Calculated properties

Q: What does DFT-PBEsol give for HfZrN2O [I4mm] (remark: without LO-TO splitting)?
A: The highest zone-center phonon frequency is 785 cm-1.

Task: estimate the r²SCAN+U result for YMn3(BO3)4 [R3] (at 600 K).
Answer: lattice thermal conductivity within one 100 nm grain (a) 2.3 W/(m K), lattice thermal conductivity within one 100 nm grain (b) 2.3 W/(m K) and lattice thermal conductivity within one 100 nm grain (c) 2.1 W/(m K)